Compound, Symmetry, Functional, Result
intermetallic Zr2IrZn, P2_1/m, r2SCAN, stiffness coefficient c46 7.6 GPa
cobalt platinum telluride (CoPt3Te8), C2/m, r2SCAN+rVV10, stiffness coefficient c11 46.1 GPa; stiffness coefficient c12 27.1 GPa; stiffness coefficient c13 28.1 GPa; stiffness coefficient c22 165 GPa; stiffness coefficient c23 51.5 GPa; stiffness coefficient c33 167 GPa
BeMgSi2As4, I-4, r2SCAN, stiffness coefficient c16 0.0 GPa
NbTlB2O6, Pna2_1, r2SCAN, stiffness coefficient c44 53.9 GPa; stiffness coefficient c55 16.8 GPa; stiffness coefficient c66 12.5 GPa
NiAs-type BeTe, P6_3/mmc, r2SCAN, stiffness coefficient c11 111 GPa; stiffness coefficient c12 56.4 GPa; stiffness coefficient c13 40.1 GPa; stiffness coefficient c33 128 GPa; stiffness coefficient c44 3.8 GPa
TaCu3TeSe2S, Cm, r2SCAN, stiffness coefficient c44 24.4 GPa; stiffness coefficient c55 22.6 GPa; stiffness coefficient c66 31.1 GPa; stiffness coefficient c15 1.4 GPa; stiffness coefficient c25 3.4 GPa; stiffness coefficient c35 3.7 GPa
intermetallic Sc5TiIn2, Amm2, r2SCAN, stiffness coefficient c11 148 GPa; stiffness coefficient c12 36.7 GPa; stiffness coefficient c13 34.2 GPa; stiffness coefficient c22 117 GPa; stiffness coefficient c23 53.4 GPa; stiffness coefficient c33 131 GPa
Mn3O4F2, P-1, r2SCAN+U, stiffness coefficient c45 37.3 GPa; stiffness coefficient c46 11.3 GPa; stiffness coefficient c56 32.7 GPa
BaSrZnIn, F-43m, r2SCAN, stiffness coefficient c11 38.2 GPa; stiffness coefficient c12 20.2 GPa; stiffness coefficient c44 21.8 GPa
AlP3O9, Cc, r2SCAN, stiffness coefficient c44 56.3 GPa; stiffness coefficient c55 71.6 GPa; stiffness coefficient c66 83.1 GPa; stiffness coefficient c15 -19.0 GPa; stiffness coefficient c25 -4.2 GPa; stiffness coefficient c35 0.9 GPa
lanthanum nickel germanide (La3Ni2Ge2), Immm, r2SCAN, stiffness coefficient c11 120 GPa; stiffness coefficient c12 50.1 GPa; stiffness coefficient c13 49.4 GPa; stiffness coefficient c22 113 GPa; stiffness coefficient c23 54.2 GPa; stiffness coefficient c33 97.1 GPa
silver rhodium fluoride (AgRhF5), C2/c, r2SCAN, stiffness coefficient c11 70.9 GPa; stiffness coefficient c12 4.7 GPa; stiffness coefficient c13 48.5 GPa; stiffness coefficient c22 63.2 GPa; stiffness coefficient c23 -7.9 GPa; stiffness coefficient c33 104 GPa
Fe6Zn2CN, C2/m, r2SCAN, stiffness coefficient c44 76.6 GPa; stiffness coefficient c55 77.3 GPa; stiffness coefficient c66 103 GPa; stiffness coefficient c15 8.6 GPa; stiffness coefficient c25 9.7 GPa; stiffness coefficient c35 13.4 GPa
vanadium gallium germanide (V4GaGe), P4/mmm, r2SCAN, stiffness coefficient c11 221 GPa; stiffness coefficient c12 101 GPa; stiffness coefficient c13 70.2 GPa; stiffness coefficient c33 265 GPa; stiffness coefficient c44 109 GPa; stiffness coefficient c66 107 GPa
platinum gold antimonide (PtAu2Sb6), P-31m, r2SCAN+rVV10, stiffness coefficient c11 139 GPa; stiffness coefficient c12 73.9 GPa; stiffness coefficient c13 69.4 GPa; stiffness coefficient c33 111 GPa; stiffness coefficient c44 39.1 GPa; stiffness coefficient c15 -5.0 GPa
C6H5IN2O2, P-1, r2SCAN+rVV10, stiffness coefficient c11 22.6 GPa; stiffness coefficient c12 9.1 GPa; stiffness coefficient c13 19.0 GPa; stiffness coefficient c22 17.9 GPa; stiffness coefficient c23 8.0 GPa; stiffness coefficient c33 41.7 GPa